Tl3InV2F9 (C2/m) was studied in r2SCAN+U, where its energy above hull equals 64 meV/atom, its states at Fermi level equals 0.17 per eV per atom, its unenhanced Sommerfeld coefficient equals 6.1 mJ/(mol K²), its density equals 6.64 g/cm³ and its formation energy with spin-orbit coupling equals -2.421 eV/atom.
Ca3Pd3In (Cmcm) was studied in DFT (r2SCAN), where its energy above hull equals 22 meV/atom, its cohesive energy equals 3.71 eV/atom, its states at Fermi level equals 0.44 per eV per atom, its unenhanced Sommerfeld coefficient equals 7.21 mJ/(mol K²) and its density equals 5.65 g/cm³.
Y4MnGe8 (Pmm2) was studied in DFT (r2SCAN), where its energy above hull equals 55 meV/atom, its cohesive energy equals 4.52 eV/atom, its states at Fermi level equals 0.32 per eV per atom, its unenhanced Sommerfeld coefficient equals 9.9 mJ/(mol K²) and its density equals 6.10 g/cm³.
TiMnSi4 (P2) was studied in DFT (r2SCAN), where its energy above hull equals 88 meV/atom, its cohesive energy equals 4.73 eV/atom, its states at Fermi level equals 0.36 per eV per atom, its unenhanced Sommerfeld coefficient equals 5.10 mJ/(mol K²) and its density equals 4.60 g/cm³.
CuAu (I4_1/amd) was studied in DFT (r2SCAN), where its energy above hull equals 21 meV/atom, its cohesive energy equals 3.69 eV/atom, its states at Fermi level equals 0.28 per eV per atom, its unenhanced Sommerfeld coefficient equals 1.32 mJ/(mol K²), its density equals 14.77 g/cm³ and its formation energy with spin-orbit coupling equals -0.047 eV/atom. Measurements on CuAu (CuAu I, P4/mmm) find a formation enthalpy of -17.9 kJ/mol (298 K). Measurements on CuAu (tetra-auricupride, P4/mmm) find a density of 15.03 g/cm³.
ScZrAu2Zn2 (P-3m1) was studied in DFT (r2SCAN), where its energy above hull equals 38 meV/atom, its cohesive energy equals 3.84 eV/atom, its states at Fermi level equals 0.54 per eV per atom, its unenhanced Sommerfeld coefficient equals 7.62 mJ/(mol K²), its density equals 10.32 g/cm³ and its formation energy with spin-orbit coupling equals -0.616 eV/atom.
Within r2SCAN+rVV10, Ga3AsTe3 (Cm) is found to have an energy above hull of 22 meV/atom, a cohesive energy of 3.19 eV/atom, a states at Fermi level of 0.006 per eV per atom, an unenhanced Sommerfeld coefficient of 0.098 mJ/(mol K²), a density of 5.59 g/cm³ and a formation energy with spin-orbit coupling of -0.372 eV/atom.
Within DFT (r2SCAN), V6InSb (Pm-3) is found to have an energy above hull of 38 meV/atom, a cohesive energy of 4.24 eV/atom, a states at Fermi level of 0.17 per eV per atom, an unenhanced Sommerfeld coefficient of 3.20 mJ/(mol K²), a density of 7.12 g/cm³ and a formation energy with spin-orbit coupling of -0.121 eV/atom.
Ta5MnRu6 (Immm) was studied in DFT (r2SCAN), where its energy above hull equals 20 meV/atom, its cohesive energy equals 7.14 eV/atom, its states at Fermi level equals 0.73 per eV per atom, its unenhanced Sommerfeld coefficient equals 20.6 mJ/(mol K²), its density equals 14.03 g/cm³ and its formation energy with spin-orbit coupling equals -0.418 eV/atom.
Within DFT (r2SCAN), YCu2Al3 (P6/mmm) is found to have an energy above hull of 0.0 meV/atom, a cohesive energy of 4.26 eV/atom, a states at Fermi level of 0.25 per eV per atom, an unenhanced Sommerfeld coefficient of 3.48 mJ/(mol K²) and a density of 5.00 g/cm³.
Within DFT (r2SCAN), Ta6CrRu3 (P2_1/m) is found to have an energy above hull of 27 meV/atom, a cohesive energy of 7.31 eV/atom, a states at Fermi level of 0.32 per eV per atom, an unenhanced Sommerfeld coefficient of 7.5 mJ/(mol K²), a density of 15.08 g/cm³ and a formation energy with spin-orbit coupling of -0.309 eV/atom.
Within DFT (r2SCAN), Li4Cd2Sn (R-3m) is found to have an energy above hull of 2 meV/atom, a cohesive energy of 2.03 eV/atom, a states at Fermi level of 0.22 per eV per atom, an unenhanced Sommerfeld coefficient of 3.57 mJ/(mol K²), a density of 4.76 g/cm³ and a formation energy with spin-orbit coupling of -0.356 eV/atom.
Within DFT (r2SCAN), Sc3Fe2Sn4 (C2/m) is found to have an energy above hull of 102 meV/atom, a cohesive energy of 4.19 eV/atom, a states at Fermi level of 0.45 per eV per atom, an unenhanced Sommerfeld coefficient of 9.45 mJ/(mol K²), a density of 6.27 g/cm³ and a formation energy with spin-orbit coupling of -0.366 eV/atom.
Within r2SCAN+U+rVV10, NaTlMnI6 (P312) is found to have an energy above hull of 125 meV/atom, a states at Fermi level of 0.06 per eV per atom, an unenhanced Sommerfeld coefficient of 1.17 mJ/(mol K²), a density of 5.33 g/cm³ and a formation energy with spin-orbit coupling of -0.647 eV/atom.
Within DFT (r2SCAN), K4Pa3SnO12 (Im-3m) is found to have an energy above hull of 66 meV/atom, a cohesive energy of 5.88 eV/atom, a states at Fermi level of 0.71 per eV per atom, an unenhanced Sommerfeld coefficient of 33.4 mJ/(mol K²), a density of 6.10 g/cm³ and a formation energy with spin-orbit coupling of -2.913 eV/atom.
Ba3BiSc2O9 (P-3m1) was studied in DFT (r2SCAN), where its energy above hull equals 35 meV/atom, its cohesive energy equals 5.60 eV/atom, its states at Fermi level equals 0.32 per eV per atom, its unenhanced Sommerfeld coefficient equals 11.1 mJ/(mol K²), its density equals 6.43 g/cm³ and its formation energy with spin-orbit coupling equals -2.768 eV/atom.